DFT results

Task: estimate the r²SCAN result for YPtAuGa2 (space group P4/nmm).
Answer: C11 157 GPa, C12 96.4 GPa, C13 113 GPa, C33 174 GPa, C44 35.3 GPa and C66 20.9 GPa

Q: What does r²SCAN give for Y5AlSn2 (space group I4/mcm)?
A: The atomic volume is 28 Å^3/atom.

Task: estimate the r2SCAN+rVV10 result for BaCdSbCl (space group P4/nmm).
Answer: m* of holes parallel to the (001) plane 0.32 m₀ and hole eff. mass (c direction) 4.7 m₀

Task: estimate the r²SCAN result for CaMg3Sn2 (space group C2/m).
Answer: formation energy from the elements -0.3 eV/atom